First-principles data

crystal & symmetry & theory & N(E$_{F}$) [per eV per atom] \\
\hline
CuIn$_{2}$Ni$_{3}$Zr$_{2}$ & #156 & DFT (r2SCAN) & 0.52 \\
AgIr$_{5}$Sc$_{6}$ & #71 & DFT (r2SCAN) & 0.38 \\
AuBi$_{2}$Pd & #164 & DFT (r2SCAN) & 0.39 \\
FeSn$_{2}$Y$_{2}$ & #12 & DFT (r2SCAN) & 0.54 \\
SrAu6Zn3 & P21/c & DFT (r2SCAN) & 0.28 \\
In$_{5}$La$_{9}$Ru$_{4}$ & #139 & DFT (r2SCAN) & 0.69 \\
CFe$_{2}$SiTh & #63 & DFT (r2SCAN) & 0.14 \\
Al$_{4}$Au$_{3}$Zr$_{2}$ & #64 & DFT (r2SCAN) & 0.29 \\
Ni$_{3}$Pt$_{3}$Sc$_{2}$ & #47 & DFT (r2SCAN) & 0.55 \\
Al$_{6}$CaPd$_{4}$ & #187 & DFT (r2SCAN) & 0.31 \\
La4Sn2Sb & I-42d & DFT (r2SCAN) & 0.85 \\
Ni$_{2}$SnSr & #194 & DFT (r2SCAN) & 0.58 \\
Co$_{2}$GaHf$_{2}$ & #71 & DFT (r2SCAN) & 0.57 \\
BIn$_{2}$NTi$_{4}$ & #164 & DFT (r2SCAN) & 0.53 \\
CrMn5Fe2 & I4/mmm & DFT (r2SCAN) & 0.36 \\
CaGaInMg & #216 & DFT (r2SCAN) & 0.22 \\
Ni8Ge2Si & Immm & DFT (r2SCAN) & 0.42 \\
VFe2Ni & R-3m & DFT (r2SCAN) & 0.59 \\
As$_{4}$Eu$_{3}$Pd$_{4}$ & #47 & DFT (r2SCAN) & 0.69 \\
P$_{4}$Pd$_{4}$Y$_{3}$ & #71 & DFT (r2SCAN) & 0.39 \\
BFe$_{2}$Ir & #63 & DFT (r2SCAN) & 0.45 \\
BiFeOTe$_{2}$ & #1 & DFT (r2SCAN) & 0.30 \\
FePtRuTa & #47 & DFT (r2SCAN) & 0.44 \\
BaBi$_{2}$Pt$_{2}$ & #139 & r²SCAN+rVV10 & 0.45 \\